crystal & space group & theory & remark & formation energy from the elements [eV per atom] \\
\hline
RbKMg$_2$BiSb & #39 & AM05 & doubtful: it includes the strain energy of another functional's geometry & -0.55 \\
AgGaSi5 & P4/mmm & DFT (PBEsol) & - & 0.37 \\
LaGeTaO$_6$ & #102 & DFT (r2SCAN) & - & -2.78 \\
LaPd$_4$Pt & #65 & DFT (r2SCAN) & - & -0.66 \\
NdMgSi$_2$ & #141 & DFT (r2SCAN) & - & -0.58 \\
SrCuNi$_2$F$_8$ & #65 & r²SCAN+U & - & -2.59 \\
LaRhIrAl$_5$ & #44 & DFT (r2SCAN) & - & -0.85 \\
AgGeF$_3$ & #61 & DFT (r2SCAN) & - & -1.92 \\
Zn5In2TeSe7 & Cm & DFT (r2SCAN) & - & -0.75 \\
C20H30N2O6P2 & P-1 & r²SCAN+rVV10 & - & -0.35 \\
Sr$_2$Pd$_3$AuBi$_4$ & #115 & PET-MAD-S 1.6 (machine-learned potential) & - & -0.59 \\
TaMoSSe$_3$ & #156 & r²SCAN+rVV10 & - & -0.77 \\
YZrCo$_6$B$_4$ & #47 & DFT (r2SCAN) & - & -0.44 \\
Ba$_3$La$_7$Cr$_7$Ti$_3$O$_{30}$ & #1 & r²SCAN+U & - & -3.25 \\
Na5IO4Cl2 & Amm2 & DFT (r2SCAN) & - & -1.51 \\
Nb2WGa2 & P4/mbm & DFT (r2SCAN) & - & -0.29 \\